compound  symmetry  functional  result
BiGaO2  P-1, no. 2  r2SCAN+rVV10  unit cell volume (32 atoms) 509.4 Å³
LaYAl2O6  I-42m, no. 121  DFT-PBEsol  unit-cell volume (20 atoms) 208.9 Å³
Ir3Pd5  P4/mmm, no. 123  SevenNet-l3i5 (machine-learned potential)  volume of the conventional unit cell 120.6 Å³; number of atoms in the cell 8
Pt9Si2Sb  P4/mmm, no. 123  DFT-r2SCAN  unit cell volume 183.7 Å³; number of atoms in the cell 12